Calculated properties

At the r²SCAN+rVV10 level, LiFeSe2 (No. 1) shows a modulus of rigidity of 12 GPa and an elastic modulus (E) of 33 GPa.

According to DFT-r2SCAN, Ti2TaMo (F-43m) has a density ρ of 9.18 g/cm³.

According to DFT-r2SCAN, Pd substituting for Pt (site 1 of 3) in La2Pt4Al3Si (P-4m2) (1 in 16) has a unit-cell parameter a of 4.339 angstrom, a c-axis lattice parameter of 10.19 angstrom, a mean dopant–neighbour distance over the 4 closest atoms of 2.538 angstrom and a ΔV_atom/V_atom of 0.074 %.

At the r²SCAN + spin-orbit coupling level, p-type conduction in Ba3Mg2Sb4 (No. 12) (remark: The undoped crystal's own electrons and holes change the coefficient by 10 μV/K or more up to 10²⁰ per cm³ at 300 K, up to 10²⁰ at 600 K and up to 10²⁰ at 900 K, and the second set's often at heavier doping and lower temperature too. Those values, of which some even have their sign reversed, hang on the overlap, and on giving electrons and holes the same relaxation time. r2SCAN can close a real gap. HSE06 gives these bands no gap) shows a thermoelectric power (TEP) at 900 K with doping of 1e+18 per cubic centimetre of -28 μV/K, a thermoelectric power (TEP) at 900 K with doping of 1e+19 per cubic centimetre of -26 μV/K and a thermoelectric power (TEP) at 900 K with doping of 1e+21 per cubic centimetre of 42 μV/K.

According to DFT-r2SCAN, Mg5Ag6Al (No. 71) has an unscreened Drude plasma frequency ħω_p of 7.47 eV, a minimum unscreened plasma energy over polarizations of 7.20 eV, an energy of the lowest plasmon mode of 8.18 eV, a plasmonic FOM (−Re ε/Im ε) at 633 nm of 0.24, an α_s (opaque sample) of 22 % and a VLT (10 nm film) of 16 %.

According to r²SCAN+U, CoF2 (No. 60) has a zz component of the Co electric-field-gradient tensor in its principal axis system of 9.05 ×10²¹ V/m², a η_Q(Co) of 0.49, a Co quadrupolar coupling constant C_Q (absolute value) of 91.9 MHz, a highest NQR transition frequency for Co of 19.2 MHz, a zz component of the F electric-field-gradient tensor in its principal axis system of -7.49 ×10²¹ V/m² and a η_Q(F) of 0.60.

At the r²SCAN+rVV10 level, C7H5MnNO5 (No. 14) shows a Bader volume averaged over N sites of 13.0 Å3, a Bader volume averaged over H sites of 4.3 Å3, a Bader volume averaged over Mn sites of 10.2 Å3, a Bader volume averaged over C sites of 8.2 Å3 and a Bader volume averaged over O sites of 15.7 Å3.

According to DFT-r2SCAN, arsenopyrite-type RhP2 (P21/c) (at 300 K) has a lattice thermal conductivity κ_L in the a direction of 41 W m-1 K-1, a phonon thermal conductivity along b of 46 W m-1 K-1 and a κ_lat (c axis) of 45 W m-1 K-1.

At the DFT-r2SCAN level, Y2ScAl6 (P6/mmm) shows a CIELAB lightness L* of 76, an a* coordinate in CIELAB color space of 3, a yellowness (b*) of -3 and a C*_ab of 4.

According to r²SCAN+rVV10, Pb2MgI6 (C2/m) has an E_f of -0.88 eV atom⁻¹.

At the DFT-HSE06 level, a Cu2SiS3(100) slab (No. 44) (10.9 Å film) shows a specific surface energy of 0.25 J m⁻².

At the r²SCAN with HSE06 band edges level, S on O's site in YP5O14 (C2/c) (site 8f at 0.08 0.07 0.09, in the growth that favours it most) (remark: further charges may be stable) shows a defect formation energy E^f for a mid-gap Fermi level of 0.95 eV.

According to DFT-r2SCAN, NbWMo2 (P4/mmm) has a ρ_0λ within the basal plane of 8.149 10⁻¹⁶ Ω m² and a ρλ along the c-axis of 8.194 10⁻¹⁶ Ω m².

According to DFT-r2SCAN, YTaB4 (No. 191) (remark: metallic, and in good metals electrons carry most of the heat) has an electronic thermal conductivity from the Wiedemann–Franz law at 300 K of 89 W m-1 K-1, a Pugh's ratio B/G of 1.03, a longitudinal wave velocity of 7.98 km s⁻¹, a transverse sound velocity of 5.19 km s⁻¹, a mean sound speed of 5.69 km s⁻¹, a Θ_D of 778 K and a minimal lattice thermal conductivity (k_min) of 2.2 W m-1 K-1.

According to r²SCAN+rVV10, an I4/mmm In (110)/C2/m In2Ge2O7 (010) stack has a shortest nearest-neighbor distance across the interface of 2.11 angstrom and an interfacial dipole of -0.519 eV.

According to DFT-r2SCAN, PbGeSeO6 (No. 149) (+0.75% uniaxial strain along [0001]) has a strain energy per atom of 0.179 meV per atom and a longitudinal stress in uniaxial tension (+) or compression (−) of 0.940 GPa.

At the DFT-r2SCAN level, YMnGa (Imma) shows a V/N of 19.6 A^3/atom.

According to DFT-r2SCAN, CuMg5O6 (No. 12) (at 300 K) has a wavenumber below which vibrational modes carry 50% of the heat current of 95 1/cm and a wavenumber below which vibrational modes carry 90% of the heat current of 327 1/cm.

According to DFT-r2SCAN, Ti4GeN3 (No. 194) has a real dielectric function ε_1(633 nm) of -14 and an imaginary relative permittivity (2nk) at 633 nm of 25.

At the r²SCAN+rVV10 level, rutile RuO2 shows a density of electronic states g(E) within roughly 0.2 eV on either side of the Fermi level of 0.516 states/eV per atom.

According to DFT-r2SCAN, CrCoP (Pnma) has a computed energy gap of 0.00 eV.

At the r²SCAN+U level, Cu2FeO4 (No. 141) shows a zz component of the Cu electric-field-gradient tensor in its principal axis system of -13.8 ×10²¹ V/m², a η_Q(Cu) of 0.12, a Cu quadrupolar coupling constant C_Q (absolute value) of 73.6 MHz, a highest NQR transition frequency for Cu of 36.9 MHz, a zz component of the Fe electric-field-gradient tensor in its principal axis system of -3.08 ×10²¹ V/m² and a η_Q(Fe) of 0.00.

At the DFT-r2SCAN level, BaZn2SnSi (No. 107) shows a resistivity–mean free path product along the worst axis of 46.1 ×10⁻¹⁶ Ω m².

At the DFT-r2SCAN level, BaSbO2I (No. 63) shows a modulus of rigidity of 19 GPa and an elastic modulus (E) of 48 GPa.